1. HfCeSr2O6 in P21/c, no. 14, temperature: 300: Boltzmann equation in the hybrid HSE06 orientationally averaged κph at T = 300 K from the BTE with HSE06 force constants 3.20 W/(m·K), smallest eigenvalue of κ_lat (HSE06, phonon BTE, T = 300 K) 3.08 W/(m·K), highest-to-lowest directional ratio of lattice thermal conductivity κl at 300 K obtained by solving the BTE with HSE06 1.07, mean relative phonon linewidth at 300 K (HSE06) 3.5 %, fractional contribution of the wave-like channel to κph at T = 300 K (BTE, HSE06 force constants) 16.21 %
2. VScO3 in Ibca, no. 73, temperature: 300, grain: 50: Boltzmann equation in the hybrid HSE06 (remark: without scattering by spins, k-mesh untested) orientationally averaged κph at T = 300 K from the BTE with HSE06 force constants 14.49 W/(m·K), smallest eigenvalue of κ_lat (HSE06, phonon BTE, T = 300 K) 13.64 W/(m·K), highest-to-lowest directional ratio of lattice thermal conductivity κl at 300 K obtained by solving the BTE with HSE06 1.10, orientation-averaged phonon thermal conductivity at 300 K for a crystallite size of 50 nm, calculated with the HSE06 hybrid functional 6.9 W/(m·K)